Computed values

* GaCrMo2 (Ama2, orthorhombic): r²SCAN energy above the hull (EAH) 99 meV per atom, cohesive energy of the solid 4.45 eV atom⁻¹, electronic density of states at the Fermi level N(EF) 0.57 per eV per atom, unenhanced Sommerfeld coefficient γ 5.32 mJ/(mol K²), density 9.09 g/cm^3